Calculations on hexagonal MoTe₂(0001) covered by AgAlTe₂(101) with r2SCAN+rVV10 yield an interfacial work of separation of 0.214 J/m², a shortest nearest-neighbor distance across the interface of 3.10 Å and a potential step due to the interface dipole of 0.200 eV.

Calculations on Mg₂ZrPd₈ [C2/m, monoclinic] with DFT (r2SCAN) yield a spectral extent of optical hyperbolicity of 0.00 eV and a mean imaginary dielectric constant ε₂ due to interband transitions at wavelengths of 800 to 2500 nm of 40.

With HISS+SOC, we obtain for TaNb₂Mo₈ [C2/m, monoclinic] (+2% biaxial strain parallel to (001), zero out-of-plane strain) a N(E) within ~0.4 eV of E_F of 0.386 states/eV per atom.

Calculations on Cd2CP2O6Cl2·5H2O [P-1] with r2SCAN+rVV10 yield a ΔH_f of -1.32 eV per atom.

Calculations on indium niobate [P2/c, monoclinic] with r2SCAN+rVV10 yield a crystal density of 6.27 g cm⁻³, an E_hull (compound itself excluded from the hull) of -58 meV per atom and a cohesion energy of 6.01 eV per atom.

Calculations on mobile electrons in langasite-type Ba₃Zn₃(TeO₆)(PO₄)₂ with r2SCAN with spin–orbit coupling yield a peak relaxation-time-normalized power factor at 300 K of 2.9 ×10¹⁰ W/(m K² s), a peak relaxation-time-normalized power factor at 600 K of 7.7 ×10¹⁰ W/(m K² s) and a peak relaxation-time-normalized power factor at 900 K of 13 ×10¹⁰ W/(m K² s).

Calculations on ordered Ta₂.₅Nb₀.₅Rh [P-4m2, tetragonal] with DFT (r2SCAN) yield a DOS at E_F with SOC of 0.41 per eV per atom and a cohesive energy per atom with spin-orbit coupling (SOC) of 7.16 eV per atom.

With r2SCAN+rVV10, we obtain for GaP(110) covered by ThRh₃(100) (remark: this method failed a lab check: work of separation) an interfacial work of separation of 4.00 J/m².

With DFT (r2SCAN), we obtain for Cu₅C₂S [P6₃mc, hexagonal] an atomic volume of 12.0 Å3/atom.

Calculations on Mg₂PdSn [P4/mmm, tetragonal] with DFT (r2SCAN) yield an ε′(633 nm) of -24 and a dielectric loss factor ε″ at 633 nm wavelength of 9.9.

Calculations on MgMnP2O7 [P-1] with hybrid DFT (HSE06) yield a calculated smallest valence-to-conduction band separation at the same k-point of 5.25 eV.

Calculations on CdGaAsS [R3m, rhombohedral] with DFT (r2SCAN) yield a B_0 of 66 GPa.